Computed values

crystal	space group	system	functional	remark	result
Ba$_{2}$GaO$_{4}$ (barium gallium oxide)	I4/mmm, tetragonal	-	r2SCAN+SOC	-	density of states N(E) averaged over approximately E$_{F}$ ± 0.2 eV 1.248 states/eV per atom
U(BH4)3	Fm-3c	-	r²SCAN	-	m$_{e}$* 0.81 mₑ
ZrAgIn$_{2}$ intermetallic	P4/mmm, tetragonal	-	GGA-PBEsol	-	lowest ω$_{opt}$(Γ) (< 0 if imaginary) 89.28 1/cm
SbGaO$_{2}$S	P4mm, tetragonal	-	PBEsol+D3(BJ)	-	volume per atom 15.2 A^3/atom
SrCu$_{8}$As$_{4}$ (strontium copper arsenide)	I4/m, tetragonal	-	r²SCAN	-	ε$_{1}$ at 633 nm 7.4; ε″(633 nm) 14
orthorhombic SiS$_{2}$	-	S-site vacancy ($\mathrm{V_{S}}$)	r2SCAN+rVV10 with HSE06 band edges	further charges may be stable	ZPL position for hole capture by a center of charge -1 3.48 eV; relaxation energy E$_{rel}$ (hole capture, initial charge -1) 0.73 eV; ⟨ħω⟩ (h⁺ capture, initial q = -1) 32 meV; lower bound to the Huang-Rhys S factor for hole capture at a centre in charge state -1 22.9; classical activation barrier to radiationless hole capture at a centre of charge -1 2.58 eV; luminescence peak if a centre of charge -1 captures a hole radiatively 2.74 eV
L12 Pt$_{3}$Pd	-	-	GGA-PBEsol	-	bulk modulus 268 GPa
α-SnSe	Pnma	(011) surface	r2SCAN+rVV10	-	surface formation energy 0.38 J m⁻²
La$_{4}$SiAsTe$_{2}$	P2/m, monoclinic	-	r2SCAN+rVV10	-	bulk modulus 62 GPa
Hf$_{2}$WCr$_{3}$ intermetallic	R$\bar{3}$m, rhombohedral	Zr dopant on a Hf site ($\mathrm{Zr_{Hf}}$), 12.5% Zr-doped	r²SCAN	-	density of states N(E) averaged over approximately E$_{F}$ ± 0.4 eV 0.616 states/eV per atom
K3MoF7	Cm	-	HSE	-	calculated minimum direct band gap 3.88 eV
Ta$_{2}$W$_{3}$C$_{2}$N$_{3}$	Amm2, orthorhombic	-	PET-MAD-S 1.6 (machine-learned potential)	-	volume per atom 10.6 A^3/atom
LiBeSb (lithium beryllium antimonide)	P6$_{3}$mc, hexagonal	mobile electrons	r2SCAN+SOC	The undoped crystal's own electrons and holes change the coefficient by 10 μV/K or more up to 10¹⁸ per cm³ at 900 K, and the second set's often at heavier doping and lower temperature too. Those values hang on the gap, and on giving electrons and holes the same relaxation time. r2SCAN usually makes a gap too narrow. HSE06 gives these bands a gap of 1.12 eV	largest ratio of power factor to scattering time at 300 K with a thermopower of at least 100 μV/K in magnitude 20 ×10¹⁰ W/(m K² s)
CaYGa$_{3}$O$_{7}$ (calcium yttrium gallium oxide)	Cmm2, orthorhombic	-	r²SCAN	-	mean Ca Bader volume 12.9 Å3; mean Y Bader volume 13.2 Å3; mean Ga Bader volume 8.8 Å3; mean O Bader volume 15.2 Å3
C(0001) [P6$_{3}$/mmc] on an Au(111) [Fm$\bar{3}$m] substrate	-	-	r2SCAN+rVV10	-	interface separation energy 0.51 J m⁻²; minimum interfacial distance 3.43 Å; contact potential across the interface -0.75 eV
BaAg$_{2}$SiTe$_{2}$S$_{2}$	C2, monoclinic	-	r2SCAN+rVV10	-	ΔE(VB1–VB2) 1.57 eV
Pr2Tl	Pmmn	-	r²SCAN	-	average phonon frequency of the Pr atoms 79 1/cm; average phonon frequency of the Tl atoms 65 1/cm
HgIn2PbCl4	C2/m	Sn substituting for In, 1 in 6	GGA-PBEsol	-	substitutional energy 0.82 eV
Sr$_{3}$Ca$_{3}$As$_{4}$P$_{2}$	P$\bar{6}$2m, hexagonal	-	r2SCAN+rVV10 and r2SCAN	-	Raman shift Δν̃ of the most intense peak 247 1/cm; strongest Raman peak area as % of total spectral area 83; scattering efficiency of the most intense Raman band 11000 ×10⁻⁹ per cm per sr; total Raman scattering efficiency S 13000 ×10⁻⁹ per cm per sr; directionally averaged high-frequency permittivity 7.37
CsSbTe2	R3m	-	r²SCAN	-	E$_{form}$ -0.61 eV per atom
CaLaFeMoO6	Pc	-	r2SCAN+U	-	abs(C$_{Q}$) for Mo 5.15 MHz; highest ν$_{NQR}$(Mo) 1.54 MHz
rhombohedral LaOF	-	free holes	r2SCAN+SOC	-	peak relaxation-time-normalized power factor at 300 K 17 ×10¹⁰ W/(m K² s); peak relaxation-time-normalized power factor at 600 K 32 ×10¹⁰ W/(m K² s); peak relaxation-time-normalized power factor at 900 K 40 ×10¹⁰ W/(m K² s)
melt-quenched amorphous Hf$_{0.82}$Ta$_{0.18}$O$_{2.09}$	-	-	r2SCAN+rVV10	a learned potential made the glass; this method failed its lab check; its conductivities tend to be low	AF thermal conductivity at 600 K 0.969 W m-1 K-1
CuAuGa$_{2}$O$_{4}$ (copper gold gallium oxide)	P$\bar{6}$m2, hexagonal	O-site vacancy ($\mathrm{V_{O}}$), 2h (1/3, 2/3, z) site with z = 0.32, growth conditions minimizing the defect formation energy	r2SCAN with HSE06 band edges	further charges may be stable	defect formation energy at mid-gap 1.77 eV